Calculated properties

compound & symmetry & functional & result \\
\hline
V5Se2 & #139 & r2SCAN+D3(BJ) & cell volume (Z = 2) 212.2 Å³; volume per atom 15.16 Å³ \\
3R-niobium(IV) selenide & #160 & r2SCAN+D3(BJ) & unit cell volume (hexagonal axes) 198.3 Å³; number of formula units Z 3; volume per atom 22.03 Å³ \\